Ba4RhSbO8 (Cmmm) by r²SCAN+SOC (remark: The undoped crystal's own electrons and holes change the coefficient by 10 μV/K or more up to 10¹⁹ per cm³ at 600 K and up to 10²⁰ at 900 K, and the second set's often at heavier doping and lower temperature too. Those values, of which some even have their sign reversed, hang on the gap, and on giving electrons and holes the same relaxation time. r2SCAN usually makes a gap too narrow. HSE06 gives these bands a gap of 1.84 eV) -> Seebeck coefficient S (undoped, DOS scattering, 300 K) -757 μV K⁻¹, Seebeck coefficient S (undoped, DOS scattering, 600 K) -492 μV K⁻¹, Seebeck coefficient S (undoped, DOS scattering, 900 K) -364 μV K⁻¹
PbMgAsO4Cl (C2/c) by HSE06 -> cell volume per atom 16.1 A^3/atom